Calculated properties

TiC-gated stack of 2.1-nm-thick HfO₂ on 0.5-nm-thick SiO₂ whose oxygen plane lacks 3 of its atoms, whose contact plane lacks 4 and whose second plane hosts 3 N and 1 O by PBEsol rigid separation -> interface separation work (W_sep) 10.9 J m-2
B-type NiSi₂ contact to 2.5 × 10²⁰ cm⁻³ doped Si by PBEsol -> interface separation work (W_sep) 2.65 J m-2
Zr₃Si₅ on silicon doped at 3 × 10²⁰ cm⁻³ with zinc occupying 1/3 of the sites in plane 1 by PBE -> interface separation work (W_sep) 2.60 J m-2, depth of EF in the slab's own bands 0.00 eV, log10 of ρc for the n-type contact -9.25 Ω cm², log₁₀ ρc (p-type) -8.71 Ω cm²